Within DFT-r2SCAN, Y6BiP3Se2 [C2/m] is found to have an yttrium 4d occupation number per atom of 2.0, a bismuth 6s occupation number per atom of 1.5, a bismuth 6s band centre (filled states only, Fermi level at zero) of -11.21 eV, a bismuth 6p occupation number per atom of 3.8, a bismuth 6p band centre (filled states only, Fermi level at zero) of -2.50 eV and a phosphorus 3p occupation number per atom of 4.0.
Within DFT-r2SCAN, As2 Bi1 Pd1 [C2/m] is found to have an arsenic 4s occupation number per atom of 1.7, an arsenic 4s band centre (filled states only, Fermi level at zero) of -10.99 eV, an arsenic 4p occupation number per atom of 3.3 and an arsenic 4p band centre (filled states only, Fermi level at zero) of -3.54 eV.
Within DFT-r2SCAN, K3 O8 P2 Y1 [P-3m1] is found to have a potassium 3p occupation number per atom of 6.0, a band center ε_3p − E_VBM of occupied K states of -11.65 eV, an yttrium 4d occupation number per atom of 1.3, a band center ε_4d − E_VBM of occupied Y states of -3.75 eV, a phosphorus 3p occupation number per atom of 1.1 and a band center ε_3p − E_VBM of occupied P states of -4.74 eV.
Within DFT-r2SCAN, Ce2 P1 Pt4 Si2 [Cm] is found to have a silicon 3p occupation number per atom of 2.8, a silicon 3p band centre (filled states only, Fermi level at zero) of -4.09 eV, a phosphorus 3p occupation number per atom of 3.7 and a phosphorus 3p band centre (filled states only, Fermi level at zero) of -4.62 eV.
Within DFT-r2SCAN, Cu1 Ge1 Nb1 [P4/nmm] is found to have a germanium 4p occupation number per atom of 3.1 and a germanium 4p band centre (filled states only, Fermi level at zero) of -4.16 eV.
Ir1 N4 Ti6 [Cmcm] was studied in DFT-r2SCAN, where its titanium 3d occupation number per atom equals 2.6, its titanium 3d band centre (filled states only, Fermi level at zero) equals -3.15 eV, its iridium 5d occupation number per atom equals 7.9, its iridium 5d band centre (filled states only, Fermi level at zero) equals -3.57 eV, its nitrogen 2p occupation number per atom equals 4.2 and its nitrogen 2p band centre (filled states only, Fermi level at zero) equals -5.43 eV.
Cs3Ac3USe8 [R-3m] was studied in r2SCAN+rVV10, where its uranium 5f occupation number per atom equals 2.9, its band center ε_5f − E_VBM of occupied U states equals -0.59 eV, its selenium 4p occupation number per atom equals 4.7 and its band center ε_4p − E_VBM of occupied Se states equals -1.96 eV.
Within DFT-r2SCAN, Co3 In1 Ti2 [P-3m1] is found to have an indium 5p occupation number per atom of 2.8 and an indium 5p band centre (filled states only, Fermi level at zero) of -3.21 eV.